Simulation summary

| crystal | symmetry | case | method | average isomer shift relative to InSb [mm/s] |
|---|---|---|---|---|
| BaSb2Zn | I4/mmm, no. 139 | Sb-121 Moessbauer spectrometry | r2SCAN+rVV10 | -0.28 |